Calculated properties

Task: estimate the r2SCAN result for Ca2Au2In (Immm).
Answer: calculated energy gap 0.00 eV

Task: estimate the r2SCAN result for V6IrGe (Pm-3).
Answer: calculated energy gap 0.00 eV

Task: estimate the HSE06 result for CaReO3 (Pnma).
Answer: calculated energy gap 2.52 eV

Task: estimate the r2SCAN+D3(BJ) result for C3H3FN2O3 (P2_1/m).
Answer: calculated energy gap 3.74 eV

Q: What does HSE06 give for VS4I (P-1)?
A: The calculated energy gap is 0.00 eV.

Task: estimate the PBEsol result for a (001)-oriented K2OsBr6 surface (C2/m) (17.8 Å slab).
Answer: calculated energy gap 0.00 eV

Task: estimate the r2SCAN result for Sc2CrGe2 (P4/mbm) (non-spin-polarized).
Answer: calculated energy gap 0.00 eV

Q: What does LDA give for a two-dimensional (2D) nanosheet of NbOBr2 (P-1) (1-layer-thick film)?
A: The calculated energy gap is 0.74 eV.

Task: estimate the r2SCAN result for Rb2AgMg2F7 (I4/mmm).
Answer: calculated energy gap 3.88 eV

Task: estimate the HSE06 result for LaCu3Pd4O12 (Im-3).
Answer: calculated energy gap 0.00 eV

Q: What does vdW-DF-cx give for Pb3SnSe4 (C2/m)?
A: The calculated energy gap is 0.21 eV.

Experimentally, Kr (solid, Fm-3m) has a band gap of 11.7 eV (20 K, optical absorption).
Task: estimate the LDA result for Kr (Im-3m).
Answer: calculated energy gap 6.81 eV

Task: estimate the HSE06 result for CaBi2O5 (P2_1/c).
Answer: calculated energy gap 2.16 eV

Task: estimate the HSE06 result for Gd(HF)(BF4)2F (P2_1/m).
Answer: calculated energy gap 9.47 eV

Task: estimate the GW (G0W0@r2SCAN) result for Ba2HoTaO6 (I4/m) (remark: 4f levels left out).
Answer: calculated energy gap 5.61 eV

Q: What does HSE06 give for C7H4CdN4O3 (P2_1/c)?
A: The calculated energy gap is 4.51 eV.

Q: What does HSE06 give for Ba4GdCu3O9 (Pm-3n)?
A: The calculated energy gap is 0.00 eV.

Q: What does r2SCAN+rVV10 give for Cs3Tl2NpBr9 (P-3m1)?
A: The calculated energy gap is 0.65 eV.

Q: What does r2SCAN give for La2CuInS5 (Cmc21)?
A: The calculated energy gap is 0.49 eV.

Task: estimate the HSE06 result for Sc6WO12 (R-3) (+2% uniaxial strain along [1-100], other dimensions held).
Answer: calculated energy gap 4.71 eV

Q: What does rVV10 give for ordered Zr0.5Ti0.5S0.5Se1.5 (Cm)?
A: The calculated energy gap is 0.00 eV.

Task: estimate the r2SCANh result for ordered Mo0.75W0.25Te2 (Imm2) ((010) in-plane biaxial strain of +1.5%).
Answer: calculated energy gap 1.15 eV

Task: estimate the HSE06 result for ZnSnF4 (P-1).
Answer: calculated energy gap 4.27 eV

Measurements on ZnS (P63mc) find a band gap of 3.91 eV (2H, 2 K, gap at Gamma).
Q: What does LDA give for wurtzite ZnS (P6_3mc)?
A: The calculated energy gap is 1.96 eV.